DFT results

[GGA-PBEsol] LaPtBi (lanthanum platinum bismuthide) (P6_3mc): conventional cell volume (Z = 2) = 152.6 Å³, volume per atom = 25.43 Å³
[optB86b-vdW] P (R-3m): volume of the unit cell (hexagonal axes, 21 atoms) = 356.6 Å³, volume per atom = 16.98 Å³
[r²SCAN+rVV10] RbNa3Th2P4 (P-3m1): volume of the conventional unit cell (20 atoms) = 563.6 Å³
[Stillinger-Weber (force field)] CdHg5Se6 (P31m): cell volume = 336.8 Å³, number of atoms in the cell = 12, volume per atom = 28.07 Å³
[r²SCAN] Mg3FeO4 (Pm-3m): conventional cell volume (Z = 1) = 75.32 Å³
[GGA-PBEsol] Pb6O (P-31c): conventional cell volume (14 atoms) = 369.0 Å³, volume per atom = 26.36 Å³
[r²SCAN+D3(BJ)] Sc2HfN2 (R-3m): unit cell volume (hexagonal axes, 15 atoms) = 209.8 Å³, volume per atom = 13.99 Å³
[PET-MAD-S 1.6 (machine-learned potential)] CaMgHg2Zn3S7 (Cm): conventional cell volume = 649.3 Å³, number of atoms in the cell = 28